First-principles data

half-Heusler TiPtGe in F4̄3m, No. 216
functional: rSCAN
unit cell volume (12 atoms): 210.5 Å³

orthorhombic Sc₃Pd₄Ge₄ (scandium palladium germanide) in Immm, No. 71
functional: r2SCAN
cell volume (Z = 2): 376.2 Å³
volume per atom: 17.10 Å³

rhombohedral Rb₃ScCl₆ (rubidium scandium chloride) in R3̄, No. 148
functional: r2SCAN
conventional cell volume (hexagonal axes, Z = 3): 992.1 Å³

tetragonal Hf₄Pt₄AlInSb₂ in I4̄, No. 82
functional: OFR2
volume of the conventional unit cell (24 atoms): 492.8 Å³

monoclinic Ag₂CuNiF₆ (silver copper nickel fluoride) in P2₁/c, No. 14
functional: r²SCAN+U
conventional cell volume (Z = 2): 245.0 Å³

β-quartz germanium oxide
functional: RPBE
cell volume V: 156.7 Å³
number of formula units Z: 3
volume per atom: 17.42 Å³

CaCu5-type LaCu₅
functional: PET-OMAD-S (machine-learned potential)
volume of the unit cell (Z = 1): 91.63 Å³

trigonal Cd₂Zn₄SeTe₅ in P3m1, No. 156
functional: HSE06
volume of the unit cell (Z = 1): 359.8 Å³
volume per atom: 29.98 Å³

orthorhombic CaNiC₂ (calcium nickel carbide) in Amm2, No. 38
functional: HSE06
cell volume V (8 atoms): 99.67 Å³
volume per atom: 12.46 Å³

Cd2Mg3ZnS6 in Pm
functional: PBEsol
unit cell volume: 272.4 Å³
number of formula units Z: 1

cubic perovskite PbSnO3 in Pm-3m
functional: MACE-MPA-0 (machine-learned potential)
volume of the conventional unit cell: 69.93 Å³
number of formula units Z: 1
volume per atom: 13.99 Å³

Ruddlesden-Popper Ba₂ZrO₄ in I4/mmm, No. 139
functional: r²SCAN+SOC
conventional cell volume: 237.2 Å³
number of atoms in the cell: 14

cubic cobalt sulfoantimonide (CoSbS) in P2₁3, No. 198
functional: PBE
unit cell volume (12 atoms): 199.6 Å³
volume per atom: 16.63 Å³

Ti3TaFe4Sb4 in P-43m
functional: r2SCAN
volume of the conventional unit cell (12 atoms): 212.8 Å³

trigonal NbMo₃Se₆Te₂ in P3m1, No. 156
functional: rev-vdW-DF2
cell volume V (Z = 1): 263.7 Å³
volume per atom: 21.97 Å³

ScTi3V4W4B8C4 in Amm2
functional: r2SCAN
cell volume (48 atoms): 487.2 Å³